Computed values

WSe2 (P-6m2) by r2SCAN+rVV10 -> unit cell volume (Z = 1) 67.65 Å³, volume per atom 22.55 Å³
TaW3N4 (No. 35) by SevenNet-l3i5 (machine-learned potential) -> volume of the unit cell 167.3 Å³, number of atoms in the cell 16, volume per atom 10.46 Å³
SnZnS2 (P-4m2) by r²SCAN -> unit cell volume (Z = 1) 102.5 Å³
SnGeO4 (No. 109) by GGA-PBE -> unit-cell volume 267.6 Å³, number of atoms in the cell 24